Task: estimate the DFT (r2SCAN) result for Ba3Ta3O6(BO3)2 in P-62m.
Answer: cell volume (Z = 1) 273.6 Å³

Task: estimate the DFT (PBEsol) result for Co2WSi2 in Fmmm.
Answer: unit cell volume (20 atoms) 241.6 Å³ and volume per atom 12.08 Å³

Task: estimate the rev-vdW-DF2 result for ZnICl in P42/nmc.
Answer: volume of the conventional unit cell (24 atoms) 740.6 Å³ and volume per atom 30.86 Å³

Q: What does DFT (PBEsol) give for GaHfAs2F in P-6m2?
A: The volume of the unit cell is 101.1 Å³ and the number of atoms in the cell is 5.

Task: estimate the hybrid DFT (HSE06) result for Ca3Al3Sn2VO14 in P321.
Answer: cell volume 286.3 Å³ and number of formula units Z 1

Q: What does GFN1-xTB (tight binding) give for W2TiSnS8 in P-6m2 (remark: doubtful: it relaxed to a cell whose proportions differ from the given one's by over 8%)?
A: The unit cell volume is 201.7 Å³, the number of atoms in the cell is 12 and the volume per atom is 16.81 Å³.

Q: What does DFT (r2SCAN) give for promethium(III) fluoride (PmF3) in I4/mmm?
A: The conventional cell volume (Z = 2) is 90.32 Å³ and the volume per atom is 11.29 Å³.

Task: estimate the GFN1-xTB (tight binding) result for Ga4PAs3 in R3m.
Answer: cell volume (hexagonal axes) 566.5 Å³ and number of atoms in the cell 24